Simulation summary

Q: What does rVV10 give for HgCd₂S₂Se (P1)?
A: The mean atomic volume is 24.3 A^3/atom.

Task: estimate the r2SCAN with spin–orbit coupling result for Al₂Ca₅Sb₆ (Pbam) (remark: The undoped crystal's own electrons and holes change the coefficient by 10 μV/K or more up to 10¹⁹ per cm³ at 600 K and up to 10²⁰ at 900 K, and the second set's often at heavier doping and lower temperature too. Those values hang on the gap, and on giving electrons and holes the same relaxation time. r2SCAN usually makes a gap too narrow. HSE06 gives these bands a gap of 0.55 eV).
Answer: intrinsic σ/τ at room temperature 0.0058 ×10¹⁸ per Ω m s, intrinsic σ/τ at 600 K 0.36 ×10¹⁸ per Ω m s and intrinsic σ/τ at 900 K 1.6 ×10¹⁸ per Ω m s

Q: What does DFT (r2SCAN) give for In₅CuCa₆ (Cmmm)?
A: The imaginary dielectric function ε_2 (interband only) at 3 eV is 8.1 and the imaginary dielectric function ε_2 (interband only) at 5 eV is 4.8.

Q: What does DFT (r2SCAN) give for SnInMn₂ (I4mm)?
A: The density is 7.18 g/cm^3, the energy above the lowest-energy combination of other phases is 9 meV/atom, the cohesion energy is 3.08 eV/atom and the N(E_F) is 0.26 per eV per atom.

Task: estimate the DFT (r2SCAN) result for Sr2AlRhO6 (Fm-3m).
Answer: K/G 1.72, longitudinal sound velocity 7.42 km/s, transverse speed of sound 4.24 km/s, v_m 4.72 km/s, Debye temperature (Θ_D) 625 K and minimum phonon thermal conductivity 1.8 W m-1 K-1

Task: estimate the r2SCAN+rVV10 result for ordered AgGa₀.₅Al₀.₅Te₂ (I4̄).
Answer: K/G 2.88, longitudinal sound velocity 3.58 km/s, transverse speed of sound 1.74 km/s, v_m 1.96 km/s, Debye temperature (Θ_D) 187 K and minimum phonon thermal conductivity 0.41 W m-1 K-1

Task: estimate the hybrid DFT (HSE06) result for Ca₂Fr₃I₂Cl₅ (I4/mmm).
Answer: calculated E_g 5.30 eV

Q: What does DFT (r2SCAN) give for PdCo₂Ta₂ (P4/mbm)?
A: The avg. Bader charge (Ta) is 1.29 e, the avg. Bader charge (Co) is -0.93 e and the avg. Bader charge (Pd) is -0.72 e.

Q: What does DFT (r2SCAN) give for Ra2ZnPuO6 (Fm-3m)?
A: The ΔE_hull is 0.0 meV/atom, the cohesion energy is 5.15 eV/atom, the density is 9.42 g/cm^3 and the formation energy with SOC is -2.729 eV/atom.

Task: estimate the r2SCAN with spin–orbit coupling result for electrons in Al₃CuSe₅ (P1).
Answer: S at carrier concentration 1e+18 cm⁻³ and T = 300 K -298 μV K⁻¹, S at carrier concentration 1e+19 cm⁻³ and T = 300 K -137 μV K⁻¹, S at carrier concentration 1e+20 cm⁻³ and T = 300 K -94 μV K⁻¹ and S at carrier concentration 1e+21 cm⁻³ and T = 300 K -29 μV K⁻¹

Q: What does DFT (r2SCAN) give for PaCd₂TlO₆ (R3)?
A: The Pa–O nearest-neighbor distance is 2.17 Å, the Cd–O nearest-neighbor distance is 2.23 Å and the Tl–O nearest-neighbor distance is 2.23 Å.

Task: estimate the DFT (r2SCAN) result for Mg on Zn's site next to a vacancy of Ga in InGaZnO4 (P2/m) (an ordered alloy) (remark: the host may rearrange around Mg_Zn–v_Ga(0)).
Answer: metastable acceptor level (0/−1) above E_v 0.49 eV

Task: estimate the r2SCAN with spin–orbit coupling result for 15R-ZnS (R3m).
Answer: valence-band split-off energy 0.055 eV, VB spin splitting 0.00 meV and magnitude of the conduction-band spin splitting 0.00 meV

Task: estimate the hybrid DFT (HSE06) result for SnNiLiO₄ (Imma).
Answer: largest magnitude of the magnetisation integrated over one Ni-centred atomic sphere 0.91 μB

Task: estimate the DFT (r2SCAN) result for Y₂CaAs₂ (P4/mbm).
Answer: ħω_p 1.43 eV, Fermi-surface rms average of v_F 3.52 ×10⁵ m/s, ρλ 89.4 ×10⁻¹⁶ Ω m², min. plasma freq. 1.13 eV, maximum plasma frequency 1.56 eV and resistivity–mean free path product along the best axis 76.7 ×10⁻¹⁶ Ω m²

Q: What does DFT (r2SCAN) give for Zn₁₆Ta (Cmcm)?
A: The ΔE_f is -0.03 eV/atom.

Task: estimate the DFT (r2SCAN) result for Au₄Mg (I4/m).
Answer: ħω_p 7.79 eV, Fermi-surface rms average of v_F 12.3 ×10⁵ m/s, ρλ 10.1 ×10⁻¹⁶ Ω m², min. plasma freq. 7.68 eV, maximum plasma frequency 7.85 eV and resistivity–mean free path product along the best axis 9.90 ×10⁻¹⁶ Ω m²

Task: estimate the DFT-PBEsol result for Pd₂SrAsP₃ (Imm2) (biaxial ε_∥ = +1.6%, (010) plane).
Answer: D(E) averaged from about 0.2 eV below to about 0.2 eV above E_F 0.236 states/eV per atom, total energy per atom referenced to zero strain 5.315 meV/atom and average in-plane stress (tensile positive) 2.502 GPa

Task: estimate the DFT (r2SCAN) result for Zn₂FeMn (I4/mmm).
Answer: bulk modulus 116 GPa

Q: What does r2SCAN+rVV10 give for La₄SiAsS₂ (P2/m)?
A: The rigidity modulus is 42.9 GPa, the elastic modulus is 108 GPa, the lateral contraction ratio ν is 0.25, the density is 5.41 g/cm^3, the K is 72.9 GPa and the universal anisotropic index is 1.1.

Task: estimate the r2SCAN+rVV10 result for InF (P4/nmm).
Answer: C11 36.6 GPa, C12 28.1 GPa, C13 6.6 GPa, C33 30.8 GPa, C44 24.7 GPa and C66 31.2 GPa

Q: What does DFT (r2SCAN) give for ordered Ni₂Ga₀.₅Al₀.₅ (C2/m)?
A: The ρ × λ (worst axis) is 10.3 ×10⁻¹⁶ Ω m².

Q: What does DFT (LDA) give for zinc-blende BeS (F-43m)?
A: The calculated min. direct gap is 5.460 eV.

Task: estimate the DFT (r2SCAN) result for Zn₅IrLa₆ (Cmmm).
Answer: optical reflectivity R at 450 nm 59 %, optical reflectivity R at 550 nm 61 %, optical reflectivity R at 633 nm 58 % and optical reflectivity R at 650 nm 58 %